Calculated properties

Compound  Space group  System  Method  Remark  Result  experiment
Na3Sr2PaSe6  C2/m  -  r2SCAN+rVV10  -  E_hull 0.0 meV/atom; E_coh 4.34 eV per atom; volumetric mass density 4.79 g/cm^3; ΔEf with SOC -1.821 eV per atom  -
calcium fluoride  Fm-3m  O–La defect pair (O(F)–La(Ca))  HSE06 hybrid DFT  -  net spin moment at charge +1 1 Bohr magnetons; net spin moment at charge 0 0 Bohr magnetons  -
Au2AgK2FrSb2  C2/m  -  HSE06 hybrid DFT  -  threshold energy for strong absorption (10 per micrometer) 2.203 eV; reflectance at 589 nm 32.62 %; refractive index at 589 nm 3.638; k (589 nm) 0.294; refractive index at 193 nm 1.153; k (193 nm) 1.208  -
Ta2Mg2CuO8  C2/c  -  HSE06 hybrid DFT  -  maximum absolute local magnetic moment on Cu (atomic-sphere integration) 0.78 Bohr magnetons  -
Ir3Te4Se2  C2/m  -  r2SCAN meta-GGA  metallic, and in good metals electrons carry most of the heat  K/μ 1.80; longitudinal speed of sound 4.19 km/s; transverse acoustic velocity 2.37 km/s; vm 2.63 km/s; ΘD 277 K; minimum lattice thermal conductivity 0.62 W m-1 K-1  -
Zr3NiRhPtAl3  P-6  -  r2SCAN meta-GGA  -  density of states at the Fermi energy including spin-orbit interaction 0.41 per eV per atom; E_coh with spin-orbit coupling 5.64 eV per atom  -
2H-copper scandium oxide  -  1s core orbital of oxygen  HSE06 hybrid DFT  -  binding energy EB (E_VBM = 0) 528.29 eV  -
zinc-blende SiGe  -  Sn–P defect pair (Sn(Ge)–P(Ge)), an ordered alloy  HSE06 hybrid DFT  P_Ge–Sn_Ge(+1) can rearrange into a lower defect  net spin moment at charge +1 0 Bohr magnetons  -
weberite-type TaLa3O7  Cmcm  -  HSE06 hybrid DFT  -  calculated bandgap 5.2 eV  band gap 4.6 eV (orthorhombic weberite)
(101)-oriented Zn5Pd4Rh surface  P4/mmm  8.9 Å film  GGA-PBEsol  -  surface energy 2.0 J m⁻²  -
MnCu3LiSe4  P-43m  -  r2SCAN meta-GGA  -  3d-projected electron count per Cu site in the occupied bands 9.7; normalized first moment of the occupied Cu 3d projected density of states about EF -2.27 eV; 3d-projected electron count per Mn site in the occupied bands 5.5; normalized first moment of the occupied Mn 3d projected density of states about EF -2.86 eV; 4p-projected electron count per Se site in the occupied bands 4.9; normalized first moment of the occupied Se 4p projected density of states about EF -3.29 eV  -
HgZnSn2P4  I-4  -  HSE06 hybrid DFT  -  calculated bandgap 1.1 eV  -
MnZr3Hf3Sb2  P-62m  antimony-121 Mössbauer spectra  r2SCAN meta-GGA  -  Sb IS vs. InSb 2.25 mm/s; antimony nuclear quadrupole coupling e²Qq -0.22 mm/s; Vzz at the Sb nucleus 0.49 ×10²¹ V/m²; η of the EFG at Sb 0.20  -
tetragonal double perovskite strontium zinc tungstate  -  electrons as charge carriers  HSE06 + spin-orbit coupling  -  thermoelectric power at room temperature and a carrier density of 1e+18 cm⁻³ -689 μV K⁻¹; thermoelectric power at room temperature and a carrier density of 1e+19 cm⁻³ -491 μV K⁻¹; thermoelectric power at room temperature and a carrier density of 1e+20 cm⁻³ -296 μV K⁻¹; thermoelectric power at room temperature and a carrier density of 1e+21 cm⁻³ -130 μV K⁻¹  -
Al2VHf  P4/mmm  -  GGA-PBEsol  -  average volume per atom 16 Å^3/atom  -
VB/Ge (110) metal-semiconductor junction  -  -  r2SCAN meta-GGA  -  specific interfacial energy 1.80 J m⁻²  -